Compound, Space group, Theory, Result
LuAlO3, R-3c, rMS-RPBEl, "unit-cell volume (hexagonal axes, 30 atoms) 303.7 Å³"
FrCdICl₂, "P4/mmm, #123", PET-MAD-S 1.6 (machine-learned potential), unit-cell volume (Z = 1) 169.3 Å³
FePdSb₄, "P2₁2₁2, #18", r2SCAN, unit-cell volume (Z = 2) 266.2 Å³; volume per atom 22.18 Å³
L12 LaPd3, Pm-3m, BEEF-vdW, unit-cell volume (Z = 1) 78.04 Å³
CdCrO₂, "P2₁/m, #11", PBEsol, unit-cell volume (8 atoms) 112.7 Å³
CsCl-type TlI, Pm-3m, SCAN, unit-cell volume 75.48 Å³; number of formula units Z 1
CsMnAs, "P4/nmm, #129", r2SCAN+rVV10, unit-cell volume 169.1 Å³; number of atoms in the cell 6; volume per atom 28.19 Å³
Ge6SSe2Te3, C2/m, PBEsol, unit-cell volume (24 atoms) 554.5 Å³; volume per atom 23.10 Å³
V₅Pb, "Cmmm, #65", r2SCAN+rVV10, unit-cell volume (12 atoms) 176.5 Å³; volume per atom 14.71 Å³
Fe₃Sn, "Pm3̄m, #221", r2SCAN, unit-cell volume 56.00 Å³; number of atoms in the cell 4
CaLu₂Ag₂S₅, "Cm, #8", r2SCAN, unit-cell volume (20 atoms) 427.6 Å³
Cs₂LiSbCl₆, "Fm3̄m, #225", PBEsol, unit-cell volume 1124 Å³; number of formula units Z 4
Na2TaNbO6, R3, PBE, unit-cell volume (hexagonal axes) 368.7 Å³; number of formula units Z 3
scheelite YLF, -, SevenNet-l3i5 (machine-learned potential), unit-cell volume 298.9 Å³; number of formula units Z 4
LiCaHfNbO₆, "F4̄3m, #216", PBEsol, unit-cell volume 513.0 Å³; number of atoms in the cell 40
Rb₂SnPbI₆, "P4/mmm, #123", PBE, unit-cell volume 513.7 Å³; number of formula units Z 1; volume per atom 51.37 Å³
Ac3SnS3, R32, r2SCAN+rVV10, "unit-cell volume (hexagonal axes, 42 atoms) 1297 Å³"
NaLiInGaS4, C2, optB88-vdW, unit-cell volume 385.9 Å³; number of atoms in the cell 16
SnGe₂Si₇, "P1, #1", PBE, unit-cell volume 223.6 Å³; number of formula units Z 1; volume per atom 22.36 Å³
SnGeO₄, "Cmmm, #65", r2SCAN+rVV10, unit-cell volume 127.8 Å³; number of formula units Z 2; volume per atom 10.65 Å³
CaRuC, P4/nmm, r2SCAN, unit-cell volume (6 atoms) 114.3 Å³; volume per atom 19.05 Å³
lanthanum disulfide, "C2/m, #12", PET-OMat-S (machine-learned potential), unit-cell volume 312.0 Å³; number of atoms in the cell 12
Ca₃SnSe₄, "Pm3̄m, #221", PET-OMAD-S (machine-learned potential), unit-cell volume 205.2 Å³; number of formula units Z 1
Sc₃C₂Ge, "P6₃/mmc, #194", PBEsol, unit-cell volume (Z = 2) 181.2 Å³